DFT results

DFT (r2SCAN) predicts that kiddcreekite Cu₆S₈SnW (at 300 K) has a frequency below which heat is carried in 100 nm grains (50%) of 42 cm-1 and a frequency below which heat is carried in 100 nm grains (90%) of 80 cm-1.
DFT (r2SCAN) predicts that ordered Mg₀.₈Zn₀.₂Te [R3̄m] has a formation energy of -0.81 eV/atom.